Computed values

[r²SCAN+rVV10] γ-AgI: isochoric heat capacity C_V at T = 50 K = 32.6 J/(mol K), isochoric heat capacity C_V at T = 100 K = 44.0 J/(mol K), isochoric heat capacity C_V at T = 200 K = 48.2 J/(mol K), isochoric heat capacity C_V at T = 298 K = 49.2 J/(mol K), isochoric heat capacity C_V at T = 600 K = 49.8 J/(mol K), isochoric heat capacity C_V at T = 1000 K = 49.8 J/(mol K); vs experimental value: heat capacity 54.4 J/(mol K) (zincblende, 300 K)
[r²SCAN+rVV10] CsTbCdTe3 [Cmcm]: isochoric heat capacity C_V at T = 50 K = 90.6 J/(mol K), isochoric heat capacity C_V at T = 100 K = 128.4 J/(mol K), isochoric heat capacity C_V at T = 200 K = 144.0 J/(mol K), isochoric heat capacity C_V at T = 298 K = 147.0 J/(mol K), isochoric heat capacity C_V at T = 600 K = 148.8 J/(mol K), isochoric heat capacity C_V at T = 1000 K = 149.4 J/(mol K)
[r²SCAN+rVV10] CuC6H8O4·2H2O [P-1]: isochoric heat capacity C_V at T = 50 K = 42 J/(mol K), isochoric heat capacity C_V at T = 100 K = 102 J/(mol K), isochoric heat capacity C_V at T = 200 K = 178 J/(mol K), isochoric heat capacity C_V at T = 298 K = 240 J/(mol K), isochoric heat capacity C_V at T = 600 K = 385 J/(mol K), isochoric heat capacity C_V at T = 1000 K = 482 J/(mol K)
[r²SCAN+rVV10] Hg2SnSiAs4 [I-4]: isochoric heat capacity C_V at T = 50 K = 77.6 J/(mol K), isochoric heat capacity C_V at T = 100 K = 131.2 J/(mol K), isochoric heat capacity C_V at T = 200 K = 173.6 J/(mol K), isochoric heat capacity C_V at T = 298 K = 186.4 J/(mol K), isochoric heat capacity C_V at T = 600 K = 196.0 J/(mol K), isochoric heat capacity C_V at T = 1000 K = 198.4 J/(mol K)
[r²SCAN+U] double perovskite Sr2FeSbO6 [P21/c]: isochoric heat capacity C_V at T = 50 K = 35 J/(mol K), isochoric heat capacity C_V at T = 100 K = 94 J/(mol K), isochoric heat capacity C_V at T = 200 K = 166 J/(mol K), isochoric heat capacity C_V at T = 298 K = 201 J/(mol K), isochoric heat capacity C_V at T = 600 K = 234 J/(mol K), isochoric heat capacity C_V at T = 1000 K = 244 J/(mol K)
[r²SCAN+U] In2AlCrO6 [R3]: isochoric heat capacity C_V at T = 50 K = 19 J/(mol K), isochoric heat capacity C_V at T = 100 K = 60 J/(mol K), isochoric heat capacity C_V at T = 200 K = 139 J/(mol K), isochoric heat capacity C_V at T = 298 K = 184 J/(mol K), isochoric heat capacity C_V at T = 600 K = 229 J/(mol K), isochoric heat capacity C_V at T = 1000 K = 242 J/(mol K)
[r²SCAN+U] Ti2WO6 [C2/m]: isochoric heat capacity C_V at T = 50 K = 18.0 J/(mol K), isochoric heat capacity C_V at T = 100 K = 55.8 J/(mol K), isochoric heat capacity C_V at T = 200 K = 128.7 J/(mol K), isochoric heat capacity C_V at T = 298 K = 168.3 J/(mol K), isochoric heat capacity C_V at T = 600 K = 207.0 J/(mol K), isochoric heat capacity C_V at T = 1000 K = 217.8 J/(mol K)
[r2SCAN] B2 RhAl [Pm-3m]: isochoric heat capacity C_V at T = 50 K = 6.2 J/(mol K), isochoric heat capacity C_V at T = 100 K = 22.0 J/(mol K), isochoric heat capacity C_V at T = 200 K = 38.8 J/(mol K), isochoric heat capacity C_V at T = 298 K = 44.2 J/(mol K), isochoric heat capacity C_V at T = 600 K = 48.4 J/(mol K), isochoric heat capacity C_V at T = 1000 K = 49.4 J/(mol K)